First-principles data

According to r²SCAN+rVV10, orthorhombic Rb2Sn2O3 [#62] has a lattice contribution to the thermal conductivity at 300 K, maximized over direction (Boltzmann equation, r2SCAN functional) of 1.96 W m⁻¹ K⁻¹. At the DFT-r2SCAN level, monoclinic Cu5Si2S7 [#5] shows a worst-axis ρ_0λ of 67.3 ×10⁻¹⁶ Ω m². At the r²SCAN+rVV10 with HSE06 band edges level, Sb on Al's site in Sr3AlSb3 [Cmce] shows a zero-phonon transition energy for electron capture by the q = +1 defect of 0.67 eV, a Franck–Condon shift for electron capture at charge +1 of 0.20 eV, a mean phonon energy ħω for electron capture at q = +1 of 16 meV, a lower bound on the HR factor for electron capture at charge +1 of 11.9, a configuration-coordinate crossing-point barrier for electron capture by the +1 charge state of 0.28 eV and a free-to-bound emission peak (radiative electron capture, initial q = +1) of 0.47 eV. According to DFT-PBEsol, the As(Al) defect in cubic V3Al [#223] (1/8 substitution) has a substitution energy of -1.52 eV. At the DFT-r2SCAN level, hexagonal LaPtAs [#194] shows a distance between the nearest platinum and arsenic atoms of 2.53 Å, a distance between the nearest lanthanum and arsenic atoms of 3.21 Å and a distance between the nearest lanthanum and platinum atoms of 3.21 Å. At the PBEsol+DMFT level, orthorhombic MoCo3 [#59] shows a maximum long-time d-shell magnetic moment in the paramagnetic phase of 0.374 μ_B, a largest instantaneous d-shell magnetic moment of 1.764 μ_B and a quasiparticle mass enhancement of 1.564. At the r²SCAN+U+rVV10 level, monoclinic Hg3VSe2F6 [#12] shows an electron effective mass along [010] of 7.0 m_0, an electron effective mass along a direction 24° from [101] of 8.2 m_0 and an electron effective mass along a direction 25° from [10−1] of 18 m_0. According to WC, monoclinic Ga2AlAsSe3 [#8] (remark: doubtful: the gap is so narrow that the bands may be inverted) has an effective mass of electrons of 0.09 m_0. At the r²SCAN+rVV10 level, melt-quenched amorphous Hf0.54La0.46O1.02N0.5 (remark: a learned potential made the glass; this method failed its lab check; its conductivities tend to be low) shows a κ_AF at 300 K of 0.708 W m⁻¹ K⁻¹ and a D_th at 300 K of 0.331 mm²/s. At the DFT-r2SCAN level, monoclinic CaMg11Zn [#12] shows a CIELAB lightness L* of 94, a CIE a* of 0.00, a colour coordinate b* of 0.00 and a C* of 0.00. According to MACE-MPA-0 (machine-learned potential), hexagonal magnesium germanide [#189] has an atomic volume of 20.0 Å3/atom. At the DFT-HSE06 level, tetragonal Ba2Br3Cl [#115] shows a theoretical smallest valence-to-conduction band separation at the same k-point of 5.97 eV and a theoretical SOC-corrected band gap of 5.84 eV. According to DFT-r2SCAN, 8H perovskite NaBa4Ru3O12 has a mean phonon frequency ⟨ω⟩ for Na atoms of 268 cm-1, a mean phonon frequency ⟨ω⟩ for Ba atoms of 93 cm-1, a mean phonon frequency ⟨ω⟩ for Ru atoms of 254 cm-1 and a mean phonon frequency ⟨ω⟩ for O atoms of 394 cm-1. At the r²SCAN+rVV10 level, cubic Mg3HgTe4 [#215] shows an average on-site force constant of Mg of 81 N/m, an average on-site force constant of Hg of 62 N/m and an average on-site force constant of Te of 96 N/m. According to DFT (LDA), the Cd(V) defect in hexagonal V2Cl3Br3 [#189] (1/6 substitution) has an average DOS within approximately ±0.4 eV of the Fermi level of 0.611 states/eV per atom, a spin polarisation in the vicinity of the Fermi level of 86.97 %, a M_tot per cell of 8.999 μ_B and a maximum atom-resolved spin moment of 1.852 μ_B. At the r²SCAN+rVV10 level, Mg2In2SeS4 [P-3m1] shows a mean phonon frequency ⟨ω⟩ for Mg atoms of 217 cm-1, a mean phonon frequency ⟨ω⟩ for In atoms of 126 cm-1, a mean phonon frequency ⟨ω⟩ for Se atoms of 129 cm-1 and a mean phonon frequency ⟨ω⟩ for S atoms of 243 cm-1.